TaHfTiSe₆ [#156] / rVV10 / lowest zone-center optical phonon frequency (negative if imaginary): 19.46 cm-1
ScBiSe₃(1 0 -2) surface [#11], Se-terminated, with Se and Sc beneath / r2SCAN+rVV10 / unoccupied surface-state depth (Ec − Ess): 0.31 eV / half the trace of the surface stress tensor (tensile positive): 0.7 N/m
Cd₃La₂Ca [#123] / HISS / density of states within about 0.2 eV of the Fermi energy: 0.700 states/eV per atom
zincblende beryllium polonide(1 1 0) surface [#216], 12.3 Å film / HISS+SOC / surface electron affinity χ: 3.11 eV
P4/nmm AcOCl(001) on top of Pm-3m BaSnO₃(100) / r2SCAN+rVV10 / ideal work of separation: 0.611 J m⁻² / d_min (film–substrate): 2.68 Å / interfacial dipole shift: -0.812 eV
Pt5ZnTe [P4/mmm] / r2SCAN / calculated electronic band gap: 0.00 eV
CaBaSi(0 1 0) surface [#62], 5.0 Å film / r2SCAN / mean distance to the closest neighbouring atom: 3.012 Å / slab thickness between the outermost nuclei: 3.359 Å / separation of the closest pair of atoms: 2.905 Å
AlGaCo₂ [#225] / r2SCAN / largest spin magnetic moment in an atom-centered sphere: 0.70 μB